Simulation summary

formula & space group & theory & result \\
\hline
InCdBr3 & #62 & r2SCAN & unit cell volume (Z = 4) 621.0 Å³ \\
Mg2CdSe3 & #9 & PBEsol & unit cell volume 642.5 Å³; number of atoms in the cell 24; volume per atom 26.77 Å³ \\
SiGe2 & #164 & PET-MAD-S 1.6 (machine-learned potential) & unit cell volume 131.4 Å³; number of formula units Z 2; volume per atom 21.89 Å³ \\
C14H8N2Se3 & Pca21 & rVV10 & unit cell volume (Z = 4) 1301 Å³; volume per atom 12.05 Å³ \\
VSnS4 & P-3m1 & vdW-DF & unit cell volume 135.5 Å³; number of atoms in the cell 6 \\
Mn3FeGe3 & C2/m & r2SCAN & unit cell volume (140 atoms) 2092 Å³; volume per atom 14.94 Å³ \\
barium peroxide & #63 & r2SCAN0 & unit cell volume 243.8 Å³; number of atoms in the cell 12 \\
C2Si3 & R3m & GFN1-xTB (tight binding) & unit cell volume (hexagonal axes, 30 atoms) 389.2 Å³ \\